PET-OMat-S (machine-learned potential) gives Ge2SiC in P-4m2 a volume of 16.8 Å³/atom.